Calculated properties

Compound & Symmetry & Method & Unit cell volume [Å³] & Number of atoms in the cell \\
\hline
Ti3Mo2Al & P4/mmm & OFR2 & 94.73 & 6 \\
RaGaH5 & P21 & DFT-r2SCAN & 209.0 & 14 \\